[DFT-r2SCAN] ZnIn2SnN4 in I-42m: Debye velocity v_D = 3.30 km s⁻¹, maximum sound velocity over all directions = 6.30 km s⁻¹, lowest elastic wave velocity along any direction = 2.16 km s⁻¹, acoustic impedance Z (polycrystal) = 38.9 MRayl, Cahill minimum thermal conductivity κ_min at room temperature = 0.96 W/(m K)
[DFT-r2SCAN] omeiite (OsAs2) in #58: Debye velocity v_D = 3.81 km s⁻¹, maximum sound velocity over all directions = 6.39 km s⁻¹, lowest elastic wave velocity along any direction = 2.90 km s⁻¹, acoustic impedance Z (polycrystal) = 63.0 MRayl, Cahill minimum thermal conductivity κ_min at room temperature = 0.94 W/(m K)